Simulation summary

amorphous Mn56Co31Hf13 by r²SCAN (remark: a learned potential made the glass; some cells are partly ordered) -> vibrational entropy at 300 K 3.99 k_B per atom, ZPVE 32.0 meV per atom
In2O3-ZnO-HfO2 glass (29 mol% ZnO and 9.7 mol% HfO2, balance In2O3) by r2SCAN+rVV10 (remark: a learned potential made the glass) -> vibrational entropy at 300 K 2.72 k_B per atom, ZPVE 59.5 meV per atom
non-crystalline Fe56Co19B15W10 by r²SCAN (remark: a learned potential made the glass) -> vibrational entropy at 300 K 3.22 k_B per atom, ZPVE 45.4 meV per atom
non-crystalline W0.7B0.3 by r²SCAN (remark: a learned potential made the glass) -> vibrational entropy at 300 K 3.42 k_B per atom, ZPVE 48.8 meV per atom
amorphous Zr53Al47 oxide by r2SCAN+rVV10 (remark: a learned potential made the glass) -> vibrational entropy at 300 K 1.95 k_B per atom, ZPVE 78.1 meV per atom
amorphous Ca70La30 by r²SCAN (remark: a learned potential made the glass; some cells are partly ordered) -> vibrational entropy at 300 K 5.74 k_B per atom, ZPVE 18.0 meV per atom
Te40Se34Ge26 glass by r2SCAN+rVV10 (remark: a learned potential made the glass) -> vibrational entropy at 300 K 5.32 k_B per atom, ZPVE 24.1 meV per atom
amorphous Si86Zn14 oxide by r2SCAN+rVV10 (remark: a learned potential made the glass) -> vibrational entropy at 300 K 1.85 k_B per atom, ZPVE 100 meV per atom
amorphous Hf56La37Si7 oxide by r2SCAN+rVV10 (remark: a learned potential made the glass) -> vibrational entropy at 300 K 2.68 k_B per atom, ZPVE 63.6 meV per atom
GeO2/Ga2O3-doped SnO2 glass (16.1 mol% GeO2 and 7.5 mol% Ga2O3) by r2SCAN+rVV10 (remark: a learned potential made the glass) -> vibrational entropy at 300 K 2.33 k_B per atom, ZPVE 70.8 meV per atom
Al0.66La0.22Y0.12O1.5 glass by r2SCAN+rVV10 (remark: a learned potential made the glass) -> vibrational entropy at 300 K 2.10 k_B per atom, ZPVE 78.3 meV per atom
amorphous Si74C13N13 at 2.398 g/cm³ by r2SCAN+rVV10 (remark: a learned potential made the glass) -> vibrational entropy at 300 K 1.95 k_B per atom, ZPVE 76.9 meV per atom
Se48As39Te13 glass by r2SCAN+rVV10 (remark: a learned potential made the glass) -> vibrational entropy at 300 K 5.21 k_B per atom, ZPVE 24.7 meV per atom
C0.4Si0.31H0.29 glass (mass density 1.736 g cm⁻³) by r2SCAN+rVV10 (remark: a learned potential made the glass) -> vibrational entropy at 300 K 1.068 k_B per atom, ZPVE 155 meV per atom
non-crystalline Co70B24Fe6 by r²SCAN (remark: a learned potential made the glass) -> vibrational entropy at 300 K 2.95 k_B per atom, ZPVE 50.6 meV per atom
Si0.66Zr0.19La0.15O0.61N0.88 glass by r2SCAN+rVV10 (remark: a learned potential made the glass) -> vibrational entropy at 300 K 1.80 k_B per atom, ZPVE 93.2 meV per atom
amorphous Zr76Hf14Ta10 oxide by r2SCAN+rVV10 (remark: a learned potential made the glass) -> vibrational entropy at 300 K 2.27 k_B per atom, ZPVE 68.8 meV per atom
C0.46Si0.22H0.18N0.14 glass (mass density 2.382 g cm⁻³) by r2SCAN+rVV10 (remark: a learned potential made the glass) -> vibrational entropy at 300 K 0.950 k_B per atom, ZPVE 158 meV per atom
As0.4Te0.2Se0.4 glass by r2SCAN+rVV10 (remark: a learned potential made the glass) -> vibrational entropy at 300 K 5.24 k_B per atom, ZPVE 24.2 meV per atom
amorphous Ca68Ti20Mg12 by r²SCAN (remark: a learned potential made the glass; the alloy has partly unmixed) -> vibrational entropy at 300 K 4.77 k_B per atom, ZPVE 24.6 meV per atom
Si0.81Mg0.19O1.58N0.16 glass by r2SCAN+rVV10 (remark: a learned potential made the glass) -> vibrational entropy at 300 K 1.68 k_B per atom, ZPVE 101 meV per atom
Se51Te34As15 glass by r2SCAN+rVV10 (remark: a learned potential made the glass) -> vibrational entropy at 300 K 5.56 k_B per atom, ZPVE 21.8 meV per atom
amorphous Co77P23 by r²SCAN (remark: a learned potential made the glass) -> vibrational entropy at 300 K 3.32 k_B per atom, ZPVE 41.6 meV per atom
Bi2O3-doped TiO2 glass (19.8 mol% Bi2O3) by r2SCAN+rVV10 (remark: a learned potential made the glass) -> vibrational entropy at 300 K 2.51 k_B per atom, ZPVE 66.8 meV per atom